At the DFT (r2SCAN) level, Cu2Ge2AsP3 (C2, No. 5) shows a CIE 1976 lightness of 55, an a* (CIELAB colour) of -5, a yellowness (b*) of -14 and a metric chroma C*ab of 14.